First-principles data

compound & symmetry & theory & me* [m0] \\
\hline
Y2Ag2Te3Se & Cm & r²SCAN+rVV10 & 0.68 \\